Computed values

## La8RuCu2 (C2/m)
DFT-r2SCAN results
E_above_hull: 66 meV atom⁻¹
E_coh: 4.25 eV atom⁻¹
electronic density of states at the Fermi level N(E_F): 0.98 per eV per atom
band-structure Sommerfeld coefficient γ_band: 25.4 mJ/(mol K²)
mass density: 6.80 g cm⁻³